First-principles data

Al4SiC4 (space group Pnma), (100) face; r²SCAN (remark: may be polar); surface energy: 2.06 J/m2
D022 tantalum trialuminide (space group I4/mmm), neutral Al monovacancy, 2b site (0, 0, 0.5), under Al-rich conditions; r²SCAN; formation energy: 2.04 eV
SrAu2O4 (space group I4_1/a), interstitial H atom; r2SCAN with HSE06 band edges; transition level above valence band (+1/0): 2.40 eV; transition level below conduction band (+1/0): 0.85 eV; transition level above valence band (0/-1): 2.44 eV; transition level below conduction band (0/-1): 0.81 eV
MnCrO3 (space group P-1); r2SCAN+U; elastic constant (C45): 0.9 GPa; elastic constant (C46): -6.6 GPa; elastic constant (C56): 5.4 GPa
Tl2TiCl4F2 (space group C2/m); r2SCAN+rVV10; formation energy: -2.12 eV/atom
SrAg2F4 (space group C2/m); r²SCAN; elastic constant (C46): 1.4 GPa
K2ZnSnO4 (space group I-4); r²SCAN; electron density of states mass: 0.40 m_e; effective density of conduction states at 300 K: 6.3e+18 per cm³; distance to the next conduction band: 4.18 eV; hole mass: 2.0 m_e; hole density of states mass: 1.9 m_e; effective density of valence states at 300 K: 6.8e+19 per cm³
NiSb(PO4)2 (space group P2_1/m); r2SCAN+U shifted to the HSE06 gap; onset of direct absorption at 10 per μm: 1.11 eV; efficiency of an ideal solar cell 0.5 μm thick by direct absorption: 24.6 %
junction between CdS and CdS1−xSex (x = 0.3125) on InP(110); HSE06 + SOC; electron barrier from the first layer into the second: -0.010 eV; hole barrier from the first layer into the second: -0.278 eV; computed first layer's gap: 2.087 eV; computed second layer's gap: 1.799 eV
FeGa2S4 (space group P-3m1); r2SCAN+rVV10; bulk over shear modulus: 1.76; longitudinal sound speed: 4.42 km/s; transverse sound speed: 2.51 km/s; mean sound speed: 2.79 km/s; Debye temperature: 306 K; minimum lattice thermal conductivity: 0.71 W/(m K)
C6H8Br2N2Ni (space group P2/c); LDA (remark: doubtful: it includes the strain energy of another functional's geometry); formation energy: -0.34 eV/atom
orthorhombic bismuth chromite; r2SCAN+U; magnetic moment: 0.00 μB/atom [experiment: BiCrO3 (C2/c): saturation moment per atom 0.01 μB (in a saturating field, approximate weak net moment of antiferromagnet, below 120 K)]
Ba2Ag2CuZnF14 (space group C2/c); r2SCAN shifted to the HSE06 gap; computed onset above band gap: 0.00 eV; onset of direct absorption at 10 per μm: 0.52 eV; direct absorption at 589 nm: 3.5 per μm
YCoGeH (space group P4/nmm); r²SCAN; magnetic moment: 0.00 μB/atom
P-3m1 La2O2S(01-11) on R-3m RbHoSe2(10-11); r2SCAN+rVV10 with HSE06 band edges (remark: 4f levels left out); valence offset (film less substrate): -1.03 eV; conduction offset (film less substrate): 0.484 eV
MnPtBr6 (space group R-3); vdW-DF-cx; volume: 24.4 Å³/atom
HfFeCu2 (space group P1); r²SCAN (remark: the magnetic order is undecided); largest atomic moment: 2.42 μB; size of the spin polarisation at Fermi level: 5 %
Ti2AgAu (space group P2/m), 4 + 4 superlattice; LDA (remark: doubtful: the result may owe much to the strain of another method's geometry); largest spin moment on one atom: 0.697 μB
Lu3AlO6 (space group R-3); r²SCAN; shear modulus: 80 GPa; Young's modulus: 209 GPa
Ag2S3 (space group R-3m), under an applied pressure of 7.5 GPa; r2SCAN+D4; volume: 16.5 Å³/atom
C14H18Cl2N2PdS2 (space group P2_1/c); HSE06; computed band gap: 2.63 eV
Ba2LaZn6 (space group P6/mmm); r²SCAN; states at the Fermi level per eV per atom of its element (Ba 5d): 1.50; states at the Fermi level per eV per atom of its element (La 5d): 2.37; states at the Fermi level per eV per atom of its element (La 4f): 0.19; states at the Fermi level per eV per atom of its element (Zn 3d): 0.008
K2TeO3 (space group P-3), K vacancy, site 1b at 0 0 0.5, in the growth that favours it most; r2SCAN with HSE06 band edges (remark: further charges may be stable); formation energy with Fermi level at valence band top (charge +1): 1.92 eV; formation energy with Fermi level at valence band top (charge 0): 1.39 eV; formation energy with Fermi level at valence band top (charge -1): 2.86 eV
ScV4Ru5 (space group P4/mmm); r²SCAN; field gradient Vzz (Sc): -0.20 ×10²¹ V/m²; field gradient's asymmetry (Sc): 0.00; quadrupole coupling size (Sc): 1.08 MHz; highest NQR line (Sc): 0.232 MHz
Sc8IrIn2 (space group Immm); r²SCAN; resistivity times mean free path along worst axis: 52.9 ×10⁻¹⁶ Ω m²; spin polarisation of current: 20 %
CrVO4-type ferric orthophosphate; r2SCAN+U; electron density of states mass: 14 m_e; effective density of conduction states at 300 K: 1.3e+21 per cm³; distance to the next conduction band of its spin: 0.13 eV; hole mass: 2.0 m_e; hole density of states mass: 2.5 m_e; effective density of valence states at 300 K: 1e+20 per cm³
CsBiSe2 (space group C2/c); r2SCAN+rVV10; formation energy: -0.84 eV/atom
LaZr2Ir2 (space group I4/mmm); GGA-PBEsol; lowest optical phonon at the zone centre (negative if imaginary): 75.17 cm⁻¹; resistivity from phonons at 300 K (in the basal plane): 28.76 μΩ cm; resistivity from phonons at 300 K (along c): 49.45 μΩ cm; electron-phonon coupling constant λ: 0.394; electrons' mean free path at 300 K: 5.113 nm
MnCr6Ga6 (space group Immm); PET-OMat-S (machine-learned potential); volume: 14.2 Å³/atom
YAlTe3 (space group Ama2); r2SCAN+rVV10 and r2SCAN; strongest infrared line: 336 cm-1; strongest infrared line's intensity: 340 km/mol; total infrared intensity: 1376 km/mol; highest polar longitudinal frequency: 357 cm-1
NiTi3Te6 (space group R-3); HSE06; sizes of the largest moments within atomic spheres (Ni): 1.22 μB; sizes of the largest moments within atomic spheres (Ti): 0.78 μB
C11b molybdenum digermanide, electron carriers; r2SCAN + SOC (remark: The undoped crystal's own electrons and holes change the coefficient by 10 μV/K or more up to 10²¹ per cm³ at 300 K, up to 10²¹ at 600 K and up to 10²¹ at 900 K, and the second set's often at heavier doping and lower temperature too. Those values hang on the overlap, and on giving electrons and holes the same relaxation time. HSE06 gives these bands no gap); Seebeck coefficient at 900 K (doping 1e+18 per cm³): -32 μV/K; Seebeck coefficient at 900 K (doping 1e+19 per cm³): -33 μV/K; Seebeck coefficient at 900 K (doping 1e+20 per cm³): -36 μV/K; Seebeck coefficient at 900 K (doping 1e+21 per cm³): -58 μV/K